First-principles data

Rh2Pd2PtIn6 (No. 123)
functional: GGA-PBE
ρ: 10.41 g/cm3
energy above the convex hull of competing phases: 43 meV atom⁻¹
E_coh: 3.89 eV/atom
DOS at the Fermi level: 0.58 per eV per atom

CuI (P4/nmm)
functional: r²SCAN+D4
ρ: 5.96 g/cm3
experiment: CuI (F-43m): density = 5.6 g/cm³

Y2Ir3Si5 (No. 36)
functional: r²SCAN
ρ: 9.04 g/cm3
energy above the convex hull of competing phases: 154 meV atom⁻¹
E_coh: 6.19 eV/atom
DOS at the Fermi level: 0.33 per eV per atom

D8m pentavanadium trisilicide
functional: GGA-PBE
ρ: 5.39 g/cm3
energy above the convex hull of competing phases: -74 meV atom⁻¹
E_coh: 5.66 eV/atom
DOS at the Fermi level: 0.65 per eV per atom
experiment: density = 5.27 g/cm³ (specific gravity)